Simulation summary

Al2AsCuSe2 (I-4m2, no. 119)
functional: AMSET (on r2SCAN's bands)
μn in the cell: 475.2 cm2/V·s
hole mobility (μh) of the cell's absorber: 58.7 cm2/V·s

SmHO (F-43m)
functional: AMSET (on r2SCAN's bands)
μn in the cell: 83.3 cm2/V·s
hole mobility (μh) of the cell's absorber: 20.2 cm2/V·s

ordered ZnSe0.8S0.2 (R3m, no. 160), light: 450, lifetime: 1, gap: G0W0, bands: semilocal
functional: AMSET (on r2SCAN's bands)
μn in the cell: 411.0 cm2/V·s
hole mobility (μh) of the cell's absorber: 51.3 cm2/V·s